Within GGA-PBEsol, CoTi3 (P4/mmm) is found to have an elastic constant C12 of 113.0 GPa, an elastic constant C13 of 108.6 GPa, an elastic constant C33 of 190.4 GPa, an elastic constant C44 of 69.76 GPa, a largest spin moment on one atom of 0.306 μB and a Poisson's ratio (Hill average) of 0.327.
MoCu2Al (F-43m) was studied in GGA-PBEsol, where its elastic constant C12 equals 154.1 GPa, its elastic constant C44 equals 75.81 GPa, its largest spin moment on one atom equals 0.704 μB, its Drude plasma energy (mean over directions) equals 3.869 eV, its resistivity times mean free path, ρλ (mean over directions) equals 9.253 10⁻¹⁶ Ω m² and its Poisson's ratio (Hill average) equals 0.393.